## YRhO3 [Pnma, orthorhombic]
DFT (r2SCAN) results
conventional cell volume: 228.0 Å³
number of formula units Z: 4

## C6H6N2O3 [P-1]
r²SCAN+rVV10 results
unit cell volume (34 atoms): 317.2 Å³

## ordered InP0.25As0.75 [Pmm2, orthorhombic]
DFT (LDA) results
unit cell volume: 215.5 Å³
number of atoms in the cell: 8

## PdIn [Cmcm]
DFT (r2SCAN) results
volume of the unit cell: 162.6 Å³
number of formula units Z: 4
volume per atom: 20.33 Å³

## Ba2OsBiO6 [R-3, rhombohedral]
B3LYP results
remark: not the ground state
cell volume (hexagonal axes, Z = 3): 473.7 Å³

## Ba3RaTe4 [Pm-3m, cubic]
PET-MAD-S 1.6 (machine-learned potential) results
conventional cell volume (Z = 1): 357.2 Å³

## Sn2OH2 [C2/m, monoclinic]
rev-vdW-DF2 results
volume of the unit cell (Z = 4): 338.3 Å³

## MgTl2CdF6 [P4/mmm, tetragonal]
GAM results
volume of the conventional unit cell: 165.7 Å³
number of formula units Z: 1
volume per atom: 16.57 Å³